1. Ni3Sn2 with Au substituted for 6 of the 12 Ni atoms and Zn for 3 of the 8 Sn atoms: DFT-r2SCAN (remark: it fails the test of stability) volumetric change from elements to compound -4.59 %, Δ_fH -0.173 eV/atom, signed distance to the convex hull of competing phases (negative if stable) 0.054 eV/atom
2. CuSn with 3 of 10 Sn atoms replaced by Zn: DFT-r2SCAN (remark: it fails the test of stability) volumetric change from elements to compound -0.75 %, Δ_fH 0.0218 eV/atom, signed distance to the convex hull of competing phases (negative if stable) 0.0905 eV/atom
3. NiIn with Cu on 2 of 12 Ni sites: DFT-r2SCAN volumetric change from elements to compound -6.85 %, Δ_fH -0.201 eV/atom, signed distance to the convex hull of competing phases (negative if stable) 0.0027 eV/atom
4. Au4Al with Ni on 6 of 16 Au sites: DFT-r2SCAN (remark: it fails the test of stability) volumetric change from elements to compound -3.43 %, Δ_fH -0.205 eV/atom, signed distance to the convex hull of competing phases (negative if stable) 0.086 eV/atom
5. Ni3In7 with Cu on 1 of 6 Ni sites and Ga on 3 of 14 In sites: DFT-r2SCAN volumetric change from elements to compound -10.0 %, Δ_fH -0.171 eV/atom, signed distance to the convex hull of competing phases (negative if stable) 0.030 eV/atom
6. NiGa5 with 4 of 20 Ga atoms replaced by Pb: DFT-r2SCAN (remark: it fails the test of stability) volumetric change from elements to compound -3.81 %, Δ_fH -0.0930 eV/atom, signed distance to the convex hull of competing phases (negative if stable) 0.0851 eV/atom
7. Ni2Al3 with Zn substituted for 1 of the 8 Ni atoms and Sb for 6 of the 12 Al atoms: DFT-r2SCAN (remark: it fails the test of stability) volumetric change from elements to compound -8.37 %, Δ_fH -0.258 eV/atom, signed distance to the convex hull of competing phases (negative if stable) 0.19 eV/atom
8. Pd13Pb9: DFT-r2SCAN volumetric change from elements to compound -10.9 %, Δ_fH -598 kJ/mol, signed distance to the convex hull of competing phases (negative if stable) 20.9 kJ/mol, elastic modulus 61.1 GPa, B 105 GPa, shear modulus G 22 GPa
9. AuAl2 with In on 6 of 14 Al sites: DFT-r2SCAN volumetric change from elements to compound 4.57 %, Δ_fH -0.3635 eV/atom, signed distance to the convex hull of competing phases (negative if stable) 0.0465 eV/atom
10. Fe3Sn with 2 of 6 Sn atoms replaced by Bi: DFT-r2SCAN (remark: it fails the test of stability) volumetric change from elements to compound -10.57 %, Δ_fH 0.1206 eV/atom, signed distance to the convex hull of competing phases (negative if stable) 0.1206 eV/atom
11. CuSn with Pd on 2 of 10 Cu sites: DFT-r2SCAN volumetric change from elements to compound -4.77 %, Δ_fH -0.160 eV/atom, signed distance to the convex hull of competing phases (negative if stable) -0.0025 eV/atom
12. Ni3In7 with Sn on 6 of 14 In sites: DFT-r2SCAN volumetric change from elements to compound -10.4 %, Δ_fH -0.152 eV/atom, signed distance to the convex hull of competing phases (negative if stable) 0.025 eV/atom
13. CoGa: DFT-r2SCAN volumetric change from elements to compound -22.3 %, Δ_fH -35.4 kJ/mol, signed distance to the convex hull of competing phases (negative if stable) -10.4 kJ/mol, elastic modulus 153 GPa, B 185 GPa, shear modulus G 56 GPa
14. PtAl: DFT-r2SCAN volumetric change from elements to compound -7.00 %, Δ_fH -214.24 kJ/mol, signed distance to the convex hull of competing phases (negative if stable) -15.78 kJ/mol, elastic modulus 218.800 GPa, B 203.5 GPa, shear modulus G 82.8 GPa
15. Ni3Sn4 with Pt on 1 of 9 Ni sites and In on 5 of 12 Sn sites: DFT-r2SCAN volumetric change from elements to compound -10.4 %, Δ_fH -0.265 eV/atom, signed distance to the convex hull of competing phases (negative if stable) 0.034 eV/atom
16. Au9In4 with Cu substituted for 4 of the 36 Au atoms and Al for 3 of the 16 In atoms: DFT-r2SCAN (remark: it fails the test of stability) volumetric change from elements to compound -4.74 %, Δ_fH -0.179 eV/atom, signed distance to the convex hull of competing phases (negative if stable) 0.022 eV/atom
17. PtAl with 2 of 12 Pt atoms replaced by Au: DFT-r2SCAN volumetric change from elements to compound -6.39 %, Δ_fH -0.994 eV/atom, signed distance to the convex hull of competing phases (negative if stable) 0.015 eV/atom
18. FeSn2 with Ag substituted for 4 of the 8 Fe atoms and Pb for 8 of the 16 Sn atoms: DFT-r2SCAN volumetric change from elements to compound -4.86 %, Δ_fH 0.109 eV/atom, signed distance to the convex hull of competing phases (negative if stable) 0.11 eV/atom
19. Ni3Sn with 2 of 18 Ni atoms replaced by Cu: DFT-r2SCAN volumetric change from elements to compound -14.82 %, Δ_fH -0.1430 eV/atom, signed distance to the convex hull of competing phases (negative if stable) 0.0230 eV/atom
20. Ni3Ga4 with Cu on 5 of 24 Ni sites: DFT-r2SCAN volumetric change from elements to compound -14.9 %, Δ_fH -0.333 eV/atom, signed distance to the convex hull of competing phases (negative if stable) 0.046 eV/atom
21. AuSn2 with Pt on 2 of 8 Au sites and Bi on 3 of 16 Sn sites: DFT-r2SCAN volumetric change from elements to compound -0.05 %, Δ_fH -0.2154 eV/atom, signed distance to the convex hull of competing phases (negative if stable) 0.0277 eV/atom
22. NiSn with Pt on 3 of 10 Ni sites and Zn on 5 of 10 Sn sites: DFT-r2SCAN (remark: it fails the test of stability) volumetric change from elements to compound -5.99 %, Δ_fH -0.2550 eV/atom, signed distance to the convex hull of competing phases (negative if stable) 0.1273 eV/atom
23. Au10In3 with 1 of 6 In atoms replaced by Bi: DFT-r2SCAN volumetric change from elements to compound -5.95 %, Δ_fH -0.0966 eV/atom, signed distance to the convex hull of competing phases (negative if stable) 0.013 eV/atom
24. Cu11Sb3: DFT-r2SCAN volumetric change from elements to compound -11.33 %, Δ_fH 114.8 kJ/mol, signed distance to the convex hull of competing phases (negative if stable) 114.8 kJ/mol, elastic modulus 102.700 GPa, B 119.0 GPa, shear modulus G 37.8 GPa
25. Cu3Sn with Pt substituted for 6 of the 30 Cu atoms and Pb for 2 of the 10 Sn atoms: DFT-r2SCAN (remark: it fails the test of stability) volumetric change from elements to compound -8.46 %, Δ_fH -0.0967 eV/atom, signed distance to the convex hull of competing phases (negative if stable) 0.11 eV/atom
26. Ni3Sn2 with 5 of 12 Ni atoms replaced by Pd: DFT-r2SCAN volumetric change from elements to compound -11.70 %, Δ_fH -0.3844 eV/atom, signed distance to the convex hull of competing phases (negative if stable) 0.0110 eV/atom
27. Ag3Sn with 1 of 6 Sn atoms replaced by Pb: DFT-r2SCAN volumetric change from elements to compound -4.92 %, Δ_fH 0.000708 eV/atom, signed distance to the convex hull of competing phases (negative if stable) 0.011 eV/atom
28. Cu6Sn5 with 1 of 10 Sn atoms replaced by Al: DFT-r2SCAN volumetric change from elements to compound -5.27 %, Δ_fH -0.0472 eV/atom, signed distance to the convex hull of competing phases (negative if stable) 0.032 eV/atom
29. PtGa2 with 6 of 14 Ga atoms replaced by Sb: DFT-r2SCAN (remark: it fails the test of stability) volumetric change from elements to compound -6.90 %, Δ_fH -0.4800 eV/atom, signed distance to the convex hull of competing phases (negative if stable) 0.1073 eV/atom
30. Cu11Sb3 with Bi on 1 of 6 Sb sites: DFT-r2SCAN volumetric change from elements to compound -10.9 %, Δ_fH 0.106 eV/atom, signed distance to the convex hull of competing phases (negative if stable) 0.10 eV/atom
31. AgZn with 2 of 10 Zn atoms replaced by Sb: DFT-r2SCAN (remark: it fails the test of stability) volumetric change from elements to compound -1.13 %, Δ_fH 0.0370 eV/atom, signed distance to the convex hull of competing phases (negative if stable) 0.070 eV/atom
32. CoBi3: DFT-r2SCAN volumetric change from elements to compound -11.25 %, Δ_fH 56.48 kJ/mol, signed distance to the convex hull of competing phases (negative if stable) 56.48 kJ/mol